DFT results

LiAlSiS₄ (I4̄) / r²SCAN / reflectivity at 58.4 nm (TDDFT) 8.4 % / reflectivity at 30.4 nm (TDDFT) 0.19 % / TD-DFT optical penetration depth δp at λ = 58.4 nm 22.4 nm / TD-DFT optical penetration depth δp at λ = 30.4 nm 393.9 nm / optical penetration depth at 30.4 nm divided by that at 58.4 nm 17.6